Calculations on S3SeW2 in C2/m, monoclinic with PBEsol+D3(BJ) yield a unit cell volume of 410.0 Å³ and a number of formula units Z of 4.
Calculations on AlCNSi in Pmc2_1, orthorhombic with DFT (r2SCAN) yield a unit cell volume of 332.2 Å³ and a number of formula units Z of 8.
Calculations on AlN in F-43m with DFT (LDA) yield a unit cell volume (Z = 4) of 81.36 Å³.
With r²SCAN+rVV10, we obtain for CdC6O4Cl2·3H2O in C2/c, monoclinic a unit cell volume of 958.3 Å³ and a number of atoms in the cell of 88.